At the HSE06 hybrid DFT level, YCoIn2 (Cmcm) shows a calculated band gap E_g of 0.00 eV.